Calculated properties

r2SCAN+rVV10 gives Cu$_{3}$Pd [I4/mmm] a unit cell volume of 98.36 Å³ and a number of formula units Z of 2.
r²SCAN predicts that NbO$_{4}$Rh [I4$_{1}$md] has a unit cell volume of 269.0 Å³ and a number of atoms in the cell of 24.
PET-OMat-S (machine-learned potential) predicts that AgCu2Ga [F-43m] has a cell volume of 227.9 Å³ and a number of formula units Z of 4.
SevenNet-0 (machine-learned potential) predicts that SrPbSe2 [R-3m] has a unit cell volume (hexagonal axes, Z = 3) of 370.0 Å³.
r²SCAN gives K$_{2}$O$_{7}$Pb$_{2}$Si$_{2}$ [P$\bar{3}$m1] a cell volume V of 211.4 Å³, a number of formula units Z of 1 and a volume per atom of 16.26 Å³.
r²SCAN predicts that ClF$_{2}$K$_{3}$ [Immm] has a unit cell volume of 285.5 Å³ and a number of formula units Z of 2.
GGA-PBEsol gives O$_{9}$Ti$_{5}$ [C2/m] a volume of the conventional unit cell of 303.2 Å³ and a number of formula units Z of 2.
revPBE predicts that HfO$_{8}$Sn$_{3}$ [P$\bar{4}$m2] has a volume of the conventional unit cell (12 atoms) of 146.1 Å³.